Calculated properties

## NiPd2Pt2 [R-3m, rhombohedral]
r2SCAN meta-GGA results
C_abs/V of a small sphere in water (400–700 nm): 14 μm²/μm³
C_abs/V of a small sphere in water (700–1350 nm): 2.7 μm²/μm³

## Ca2IrB10 [Pbam, orthorhombic]
r2SCAN meta-GGA results
C_abs/V of a small sphere in water (400–700 nm): 13 μm²/μm³
C_abs/V of a small sphere in water (700–1350 nm): 9.8 μm²/μm³

## Ni3Pd2Se8 [C2/m, monoclinic]
r2SCAN meta-GGA results
C_abs/V of a small sphere in water (400–700 nm): 18 μm²/μm³
C_abs/V of a small sphere in water (700–1350 nm): 5.3 μm²/μm³

## CaRu2Zn2C [P4/mmm, tetragonal]
r2SCAN meta-GGA results
C_abs/V of a small sphere in water (400–700 nm): 15 μm²/μm³
C_abs/V of a small sphere in water (700–1350 nm): 9.4 μm²/μm³

## La3RuC4 [C2/m]
r2SCAN meta-GGA results
C_abs/V of a small sphere in water (400–700 nm): 21 μm²/μm³
C_abs/V of a small sphere in water (700–1350 nm): 6.2 μm²/μm³

## Sc2WRh9 [P4/mmm]
r2SCAN meta-GGA results
C_abs/V of a small sphere in water (400–700 nm): 9.9 μm²/μm³
C_abs/V of a small sphere in water (700–1350 nm): 2.9 μm²/μm³

## TiPdZn2 [F-43m]
r2SCAN meta-GGA results
C_abs/V of a small sphere in water (400–700 nm): 16 μm²/μm³
C_abs/V of a small sphere in water (700–1350 nm): 4.5 μm²/μm³

## Sr4MgFe3O12 [Im-3m, cubic]
r2SCAN+U results
C_abs/V of a small sphere in water (400–700 nm): 15 μm²/μm³
C_abs/V of a small sphere in water (700–1350 nm): 15 μm²/μm³

## Ca2MgZn9 [R-3m, rhombohedral]
r2SCAN meta-GGA results
C_abs/V of a small sphere in water (400–700 nm): 15 μm²/μm³
C_abs/V of a small sphere in water (700–1350 nm): 2.6 μm²/μm³

## ZrTi2Pt9 [P4/mmm, tetragonal]
r2SCAN meta-GGA results
C_abs/V of a small sphere in water (400–700 nm): 6.2 μm²/μm³
C_abs/V of a small sphere in water (700–1350 nm): 2.2 μm²/μm³

## Sr6Mg7 [R-3m, rhombohedral]
r2SCAN meta-GGA results
C_abs/V of a small sphere in water (400–700 nm): 42 μm²/μm³
C_abs/V of a small sphere in water (700–1350 nm): 4.1 μm²/μm³

## Mg3Zn5 [Cmmm]
r2SCAN meta-GGA results
C_abs/V of a small sphere in water (400–700 nm): 4.7 μm²/μm³
C_abs/V of a small sphere in water (700–1350 nm): 1.4 μm²/μm³

## SrCa3Rh [Pm-3m]
r2SCAN meta-GGA results
C_abs/V of a small sphere in water (400–700 nm): 37 μm²/μm³
C_abs/V of a small sphere in water (700–1350 nm): 8.5 μm²/μm³

## La4RuAg [F-43m, cubic]
r2SCAN meta-GGA results
C_abs/V of a small sphere in water (400–700 nm): 16 μm²/μm³
C_abs/V of a small sphere in water (700–1350 nm): 4.1 μm²/μm³

## Li2Pt3Sb2 [R3m, rhombohedral]
r2SCAN meta-GGA results
C_abs/V of a small sphere in water (400–700 nm): 24 μm²/μm³
C_abs/V of a small sphere in water (700–1350 nm): 5.2 μm²/μm³

## Sc2MgIr [P4/mmm, tetragonal]
r2SCAN meta-GGA results
C_abs/V of a small sphere in water (400–700 nm): 22 μm²/μm³
C_abs/V of a small sphere in water (700–1350 nm): 6.9 μm²/μm³

## SrIrIn4 [Pmma, orthorhombic]
r2SCAN meta-GGA results
C_abs/V of a small sphere in water (400–700 nm): 13 μm²/μm³
C_abs/V of a small sphere in water (700–1350 nm): 3.3 μm²/μm³

## alpha-molybdenum diboride
r2SCAN meta-GGA results
C_abs/V of a small sphere in water (400–700 nm): 11 μm²/μm³
C_abs/V of a small sphere in water (700–1350 nm): 2.5 μm²/μm³

## Y2Cu5Zn12 [R-3m, rhombohedral]
r2SCAN meta-GGA results
C_abs/V of a small sphere in water (400–700 nm): 21 μm²/μm³
C_abs/V of a small sphere in water (700–1350 nm): 2.9 μm²/μm³

## YZrNi2 [Amm2, orthorhombic]
r2SCAN meta-GGA results
C_abs/V of a small sphere in water (400–700 nm): 15 μm²/μm³
C_abs/V of a small sphere in water (700–1350 nm): 5.3 μm²/μm³

## Sc4CTe2S [P2/m, monoclinic]
r2SCAN meta-GGA results
C_abs/V of a small sphere in water (400–700 nm): 12 μm²/μm³
C_abs/V of a small sphere in water (700–1350 nm): 8.5 μm²/μm³

## BaCa2LaPt [P4/mmm, tetragonal]
r2SCAN meta-GGA results
C_abs/V of a small sphere in water (400–700 nm): 33 μm²/μm³
C_abs/V of a small sphere in water (700–1350 nm): 8.2 μm²/μm³

## Zr6In2H [Fm-3m]
r2SCAN meta-GGA results
C_abs/V of a small sphere in water (400–700 nm): 15 μm²/μm³
C_abs/V of a small sphere in water (700–1350 nm): 4.8 μm²/μm³

## SrAu3Be [P4/nmm, tetragonal]
r2SCAN meta-GGA results
C_abs/V of a small sphere in water (400–700 nm): 21 μm²/μm³
C_abs/V of a small sphere in water (700–1350 nm): 5.6 μm²/μm³

## ScHf3Ni12 [P4/mmm, tetragonal]
r2SCAN meta-GGA results
C_abs/V of a small sphere in water (400–700 nm): 8.4 μm²/μm³
C_abs/V of a small sphere in water (700–1350 nm): 1.6 μm²/μm³

## Ca5Zn4Ga [P4/mmm]
r2SCAN meta-GGA results
C_abs/V of a small sphere in water (400–700 nm): 31 μm²/μm³
C_abs/V of a small sphere in water (700–1350 nm): 6.5 μm²/μm³

## La6Co2In [C2/m, monoclinic]
r2SCAN meta-GGA results
C_abs/V of a small sphere in water (400–700 nm): 15 μm²/μm³
C_abs/V of a small sphere in water (700–1350 nm): 4.4 μm²/μm³

## Ti2NbAlC [P4/mmm, tetragonal]
r2SCAN meta-GGA results
C_abs/V of a small sphere in water (400–700 nm): 9.8 μm²/μm³
C_abs/V of a small sphere in water (700–1350 nm): 6.1 μm²/μm³

## YVMnGe2 [I-4m2, tetragonal]
r2SCAN meta-GGA results
C_abs/V of a small sphere in water (400–700 nm): 13 μm²/μm³
C_abs/V of a small sphere in water (700–1350 nm): 4.9 μm²/μm³

## Y3PdSi3 [C2/m]
r2SCAN meta-GGA results
C_abs/V of a small sphere in water (400–700 nm): 14 μm²/μm³
C_abs/V of a small sphere in water (700–1350 nm): 7.4 μm²/μm³

## Ca2Pd3As3 [Immm, orthorhombic]
r2SCAN meta-GGA results
C_abs/V of a small sphere in water (400–700 nm): 18 μm²/μm³
C_abs/V of a small sphere in water (700–1350 nm): 9.1 μm²/μm³

## Cu5Sn2S7 [C2, monoclinic]
r2SCAN meta-GGA results
C_abs/V of a small sphere in water (400–700 nm): 11 μm²/μm³
C_abs/V of a small sphere in water (700–1350 nm): 5.3 μm²/μm³